DFT results

Ag3NbSe2Te2 (Fmm2, No. 42)
functional: hybrid DFT (HSE06)
cell volume V: 873.6 Å³
number of formula units Z: 4

aluminum niobate (P-4m2, No. 115)
functional: DFT-PBEsol
unit cell volume (6 atoms): 58.27 Å³

KCuF2 (R-3m)
functional: hybrid DFT (HSE06)
volume of the conventional unit cell (hexagonal axes, Z = 3): 259.2 Å³

Cr5MoSi2 (P-4m2, No. 115)
functional: DFT (r2SCAN)
volume of the conventional unit cell (8 atoms): 97.36 Å³

phenakite-type FLiBe
functional: r²SCAN+D3
volume of the unit cell (hexagonal axes, 126 atoms): 1328 Å³
volume per atom: 10.54 Å³

MnTa2W3 (R-3m, No. 166)
functional: hybrid DFT (HSE06)
remark: doubtful
unit cell volume (hexagonal axes, Z = 3): 300.3 Å³

ClCuGaP (R3m, No. 160)
functional: PET-MAD-S 1.6 (machine-learned potential)
unit cell volume (hexagonal axes, Z = 3): 242.9 Å³

GeO3Zr (Pm-3m, No. 221)
functional: DFT-PBEsol
cell volume V: 67.88 Å³
number of formula units Z: 1
volume per atom: 13.58 Å³

BaIn2Te4 (I-4, No. 82)
functional: r²SCAN+rVV10
unit-cell volume (Z = 2): 537.6 Å³

Fe3Co8Si5 (Pm-3m)
functional: DFT-PBE
unit cell volume (16 atoms): 176.6 Å³

Mn2Si2Th (I4/mmm, No. 139)
functional: DFT (r2SCAN)
volume of the conventional unit cell: 176.5 Å³
number of atoms in the cell: 10

Ag3Ba2Ge3InLi (P-4m2, No. 115)
functional: PET-OMat-S (machine-learned potential)
cell volume (Z = 1): 245.9 Å³